## MgCl2 (magnesium chloride) (space group P4_2/mnm, no. 136)
PBEsol results
volume of the unit cell: 129.6 Å³
number of formula units Z: 2

## SrMg2In intermetallic (space group F-43m, no. 216)
vdW-DF3-opt2 results
unit cell volume (Z = 4): 429.2 Å³

## Ba (space group Im-3m, no. 229)
r²SCAN+D4 results
unit cell volume: 128.4 Å³
number of atoms in the cell: 2

## Ba3CaGe3 (space group Cmcm)
r2SCAN results
unit cell volume (28 atoms): 940.8 Å³

## Ni2Rh4Pt3 (space group C2/m)
r2SCAN results
cell volume: 247.5 Å³
number of formula units Z: 2

## Hf2VSe6 (hafnium vanadium selenide) (space group R-3, no. 148)
LDA results
unit-cell volume (hexagonal axes, Z = 3): 577.2 Å³

## YTiN2 (yttrium titanium nitride) (space group R-3m, no. 166)
r2SCAN results
unit cell volume (hexagonal axes, Z = 3): 140.6 Å³
volume per atom: 11.72 Å³

## AuI (space group P-3m1)
PBEsol+D3(BJ) results
cell volume V: 111.9 Å³
number of atoms in the cell: 4

## YAG (Al5Y3O12)
r2SCAN results
volume of the conventional unit cell (160 atoms): 1733 Å³

## Al3PBi2 (space group P4/mmm, no. 123)
MS-PBEl results
unit cell volume (6 atoms): 127.8 Å³

## chalcopyrite BeSiAs2 (space group I-42d)
PET-OMAD-S (machine-learned potential) results
cell volume: 300.8 Å³
number of formula units Z: 4

## MoAs2 (molybdenum arsenide) (space group C2/m, no. 12)
PET-OMAD-S (machine-learned potential) results
volume of the conventional unit cell: 198.4 Å³
number of formula units Z: 4

## Ba2SrInO (space group P4/mmm)
LAK results
volume of the conventional unit cell: 166.2 Å³
number of formula units Z: 1

## Ca2Pd2O5 (calcium palladium oxide) (space group R-3m, no. 166)
r2SCAN results
cell volume (hexagonal axes): 368.8 Å³
number of atoms in the cell: 27

## SrAu2In2 intermetallic (space group Pnma, no. 62)
r2SCAN results
conventional cell volume (20 atoms): 496.0 Å³

## pyrite-type ZnSe2 (space group Pa-3)
r2SCAN results
volume of the unit cell (12 atoms): 250.9 Å³
volume per atom: 20.91 Å³

## GaAlS2Se (space group Cmc2_1, no. 36)
PET-OMat-S+D3(BJ) (machine-learned potential) results
cell volume V: 408.0 Å³
number of atoms in the cell: 20

## YPtBi (space group F-43m)
LDA results
unit cell volume: 288.2 Å³
number of atoms in the cell: 12

## Cu2SiSe4 (space group I-42m)
MACE-MPA-0 (machine-learned potential) results
conventional cell volume: 319.6 Å³
number of atoms in the cell: 14

## TiAl intermetallic (space group P-6m2, no. 187)
PBEsol results
cell volume V (Z = 1): 32.49 Å³
volume per atom: 16.24 Å³

## YSbI6 (space group P312, no. 149)
PBE+D3 results
volume of the unit cell: 328.6 Å³
number of formula units Z: 1

## InLiS (space group P4/mmm)
PBEsol results
cell volume (3 atoms): 63.42 Å³

## CoPd3Zn4 (space group P4/mmm)
r2SCAN results
unit cell volume: 106.5 Å³
number of formula units Z: 1

## Zn4Se2STe (space group Pm, no. 6)
r²SCAN+rVV10 results
unit cell volume: 184.1 Å³
number of formula units Z: 1